First-principles data

We ran GGA-PBEsol on Mg5Pd6Sn in P2/m and found that its density of states within about 0.4 eV of the Fermi energy is 0.386 states/eV per atom. When MnSSeZn in R3m, rhombohedral is calculated with r²SCAN, the elastic shear modulus is 23.2 GPa, the Young's modulus (Y) is 61.9 GPa, the Poisson ratio is 0.34, the calculated density is 4.33 g cm⁻³, the inverse volume compressibility is 63.1 GPa and the universal anisotropy is 0.87. We ran r²SCAN on intermetallic Cu5Au4 in I4/mmm, tetragonal and found that its imaginary part of the interband dielectric function at 0.5 eV is 75, its imaginary part of the interband dielectric function at 0.75 eV is 27, its imaginary part of the interband dielectric function at 1 eV is 11, its imaginary part of the interband dielectric function at 1.25 eV is 5.3, its imaginary part of the interband dielectric function at 1.5 eV is 2.9 and its imaginary part of the interband dielectric function at 2 eV is 8.1. When silver copper fluoride (Ag2Cu3F8) in C2/m, monoclinic is calculated with HSE06, the calculated band gap E_g is 3.55 eV.